{"compound": "Rh2O3(II)", "system": "Rh_i defect", "method": "r2SCAN with HSE06 band edges", "ZPL for capture of a valence-band hole (initial charge state 0) [eV]": 1.82, "reorganization energy for hole capture by the q = 0 defect [eV]": 0.07, "photoluminescence peak energy for radiative recombination of a valence-band hole with the defect in charge state 0 [eV]": 1.75, "emission linewidth at 300 K for hole capture by the 0 charge state [eV]": 0.14}
{"compound": "SrInBr2Cl", "space_group": "P21/m", "method": "r2SCAN+rVV10", "E_hull [meV/atom]": 66, "cohesive energy (E_coh) [eV per atom]": 3.63, "theoretical density [g/cm^3]": 4.00}
{"compound": "BaPt4Cd", "space_group": "F-43m", "method": "r2SCAN", "lowest optical-branch frequency at the BZ center (negative for an imaginary mode) [cm-1]": 60.09}
{"compound": "Ga2PAs", "space_group": "R-3m", "method": "r2SCAN", "lowest optical-branch frequency at the BZ center (negative for an imaginary mode) [cm-1]": 52.54, "directionally averaged lattice thermal conductivity κL at 300 K [W m⁻¹ K⁻¹]": 32.83, "lattice thermal conductivity κ⊥ (normal to c) at 300 K [W m⁻¹ K⁻¹]": 33.78, "c-axis component of the lattice thermal conductivity tensor at 300 K [W m⁻¹ K⁻¹]": 30.92, "average lattice thermal conductivity of the isotopically pure crystal at 300 K [W m⁻¹ K⁻¹]": 33.82, "expt.": "GaP0.5As0.5 (alloy, F-43m): thermal conductivity 0.14 W/(cm K) (polycrystal, 273 K, Te-, Se- or Si-doped, n = 2-4e18 cm-3)"}
{"compound": "La8IrPt2", "space_group": "C2/m", "method": "r2SCAN", "electron occupation of the 5d subshell per lanthanum atom": 2.2, "occupied La 5d band center relative to the Fermi level [eV]": -1.59, "electron occupation of the 4f subshell per lanthanum atom": 0.1, "occupied La 4f band center relative to the Fermi level [eV]": -1.84, "electron occupation of the 5d subshell per iridium atom": 7.9, "occupied Ir 5d band center relative to the Fermi level [eV]": -2.94}
{"compound": "Ca2Zn5Si", "space_group": "Cmcm", "method": "r2SCAN", "formation energy [eV per atom]": -0.33}
{"compound": "Cs3UNp2S6", "space_group": "C2/m", "method": "r2SCAN+rVV10", "electron occupation of the 5f subshell per neptunium atom": 4.1, "occupied Np 5f band center relative to the Fermi level [eV]": -1.24, "electron occupation of the 3p subshell per sulfur atom": 4.8, "occupied S 3p band center relative to the Fermi level [eV]": -3.76}
{"compound": "Y4MgRu2Zn", "space_group": "R-3m", "method": "r2SCAN", "average Y Bader charge [e]": 1.42, "average Mg Bader charge [e]": 1.06, "average Ru Bader charge [e]": -2.82, "average Zn Bader charge [e]": -1.09}
{"compound": "AlB2P2Sb", "space_group": "P3m1", "method": "PBEsol", "cell volume per atom [Å³ per atom]": 16.6}
{"compound": "CuNi2Te4", "space_group": "Fd-3m", "method": "r2SCAN", "calculated electronic band gap [eV]": 0.00}
{"compound": "Pb2MnBr6", "space_group": "C2/m", "method": "r2SCAN+U+rVV10", "cell volume per atom [Å³ per atom]": 29.8}
{"compound": "Ba2P3", "space_group": "P21/c", "method": "r2SCAN+rVV10", "C44 [GPa]": 18.2, "C55 [GPa]": 17.9, "C66 [GPa]": 29.2, "C15 [GPa]": 1.1, "C25 [GPa]": 1.5, "C35 [GPa]": 0.6}
{"compound": "Zr5PdGe2(312) surface", "space_group": "Cmcm", "method": "r2SCAN", "vacuum work function [eV]": 3.75}
{"compound": "Zr2Ni3Si4", "space_group": "Cmce", "method": "r2SCAN", "L* value": 74, "a*": 2, "yellowness (b*)": 1, "metric chroma C*ab": 2}
{"compound": "Sc2AsTe", "space_group": "R-3m", "system": "+3% uniaxial strain along [11-20]", "method": "LDA", "cell volume per atom [Å³ per atom]": 21.7}
{"compound": "Cs3Tl2I2Br5", "space_group": "I4/mmm", "method": "HSE06", "calculated band gap including spin-orbit coupling [eV]": 0.00}
{"compound": "Lu3AlO6", "space_group": "R-3", "system": "at 300 K", "method": "r2SCAN", "κL along a [W m⁻¹ K⁻¹]": 12, "κph ∥ b [W m⁻¹ K⁻¹]": 12, "lattice thermal conductivity along the c axis [W m⁻¹ K⁻¹]": 11}
{"compound": "ordered Ba0.5Ca0.5Te2", "space_group": "P4/nbm", "system": "Br_Te defect, in the growth that favours it most", "method": "r2SCAN+rVV10 with HSE06 band edges", "charge-state +1 formation energy (EF at the VB maximum) [eV]": 1.49, "charge-state 0 formation energy (EF at the VB maximum) [eV]": 1.29, "charge-state -1 formation energy (EF at the VB maximum) [eV]": 1.32}
{"compound": "ScTiSbO6", "space_group": "P-31c", "system": "Al_Ti defect", "method": "r2SCAN with HSE06 band edges", "remark": "further charges may be stable", "N_unpaired (q = 0)": 1, "N_unpaired (q = -1)": 0.00}
{"compound": "H interstitial at the NiSi/Si interface with NiSi(212) ∥ Si(001)", "system": "1.69×10¹⁴ per cm²", "method": "r2SCAN", "remark": "a nearly equal site gives another shift; an idealized interface; this method failed its lab check", "electron SBH [eV]": 0.60, "hole Schottky barrier height [eV]": 0.18}
{"compound": "ordered Sn1.25Si0.75Pb", "space_group": "P3m1", "system": "+3% biaxial strain in the (11-20) plane", "method": "HSE06", "density of electronic states g(E) within roughly 0.4 eV on either side of the Fermi level [states/eV per atom]": 0.170}
{"compound": "BaPt2Au", "space_group": "R-3m", "method": "r2SCAN", "DOS(EF) (with SOC) [per eV per atom]": 0.54}
{"compound": "NiRhAl2", "space_group": "P4/mmm", "method": "r2SCAN", "formation energy [eV per atom]": -0.87}
{"compound": "CaPdAu2", "space_group": "P4/mmm", "method": "r2SCAN", "electron occupation of the 4d subshell per palladium atom": 9.6, "occupied Pd 4d band center relative to the Fermi level [eV]": -2.79, "electron occupation of the 5d subshell per gold atom": 9.8, "occupied Au 5d band center relative to the Fermi level [eV]": -4.84}
{"compound": "LaAs2P3", "space_group": "P21/m", "method": "r2SCAN with spin–orbit coupling", "remark": "The undoped crystal's own electrons and holes change the coefficient by 10 μV/K or more up to 10²⁰ per cm³ at 300 K, up to 10²⁰ at 600 K and up to 10²⁰ at 900 K, and the second set's often at heavier doping and lower temperature too. Those values, of which some even have their sign reversed, hang on the overlap, and on giving electrons and holes the same relaxation time. r2SCAN can close a real gap. HSE06 gives these bands a gap of 0.09 eV", "intrinsic Seebeck coefficient along the least conductive principal axis at 300 K [uV/K]": -46, "intrinsic Seebeck coefficient along the least conductive principal axis at 600 K [uV/K]": -75, "intrinsic Seebeck coefficient along the least conductive principal axis at 900 K [uV/K]": -92}
{"compound": "MnCu4Au", "space_group": "Cmmm", "method": "r2SCAN with spin–orbit coupling", "magnetocrystalline anisotropy K [MJ/m³]": 0.74, "magnetic anisotropy ΔE [meV per magnetic atom]": 0.36}
{"compound": "CdHg2Mg2Te5", "space_group": "R3m", "method": "r2SCAN", "formation energy [eV per atom]": -0.61}
{"compound": "CsNpI6", "space_group": "R-3m", "method": "r2SCAN+U", "net magnetization [μB/atom]": 0.00}
{"compound": "Gd2H2IBr3", "space_group": "P3m1", "method": "r2SCAN+rVV10", "mean energy of the filled iodine 5p states measured from the valence band edge [eV]": -1.53, "electron occupation of the 4p subshell per bromine atom": 5.3, "mean energy of the filled bromine 4p states measured from the valence band edge [eV]": -2.43}
{"compound": "Nb6Pt3CuNi2", "space_group": "C2/m", "system": "at 5 GPa", "method": "r2SCAN-L", "density of electronic states g(E) within roughly 0.4 eV on either side of the Fermi level [states/eV per atom]": 0.684}
{"compound": "ordered Sn0.5Si6.5Pb", "space_group": "P-42m", "method": "PBEsol", "cell volume per atom [Å³ per atom]": 22.8}
{"compound": "Li2B3O4F3", "space_group": "P212121", "method": "r2SCAN", "remark": "signs depend on the cell's orientation", "linear electro-optic coefficient r52 [pm/V]": -0.34, "linear electro-optic coefficient r63 [pm/V]": -0.31, "linear electro-optic coefficient r41 [pm/V]": -0.15}